DFT results

La2YC2(0001) surface (P-3m1); r2SCAN; work function φ: 3.34 eV
KCd2Zn2As2P (R-3m); r2SCAN; d_NN(Zn–As): 2.45 Å; d_NN(Cd–As): 2.67 Å; d_NN(Cd–P): 2.70 Å; d_NN(K–As): 3.40 Å
Ti4SnSiC2 (P-6m2); r2SCAN; imaginary part of the interband dielectric function at 3 eV: 15; imaginary part of the interband dielectric function at 5 eV: 12
Mg2Ti3O8 (P6_3mc), Ti on the Mg site, 2b site (1/3, 2/3, 0.39), under the growth conditions most favorable for the defect; r2SCAN with HSE06 band edges (remark: further charges may be stable); formation energy (E_F = E_g/2): -3.75 eV